Crystal & Space group & Method & Computed offset of the lowest direct gap above the band gap E_g in a free-standing single layer [eV] & Monolayer ionization potential [eV] & Vacuum-level shift from one side of a freestanding layer to the other [eV] & Computed ΔE_g (free-standing 1L − bulk) [eV] & Total magnetic moment per area of an isolated single layer [μB per nm²] \\
\hline
alpha-ZrNBr & - & r²SCAN+rVV10 & 0.00 & 6.72 & 0.00 & 0.03 & 0 \\
InSeBr & P3m1 & r²SCAN+rVV10 & 0.00 & 6.68 & 1.21 & 0.22 & 0 \\
As2Te3 & Cm & rev-vdW-DF2 & 0.05 & 5.18 & 0.41 & 1.42 & 0 \\
SnP2Se6 & R3 & optB86b-vdW & 0.14 & 5.76 & 0.00 & 0.23 & 0 \\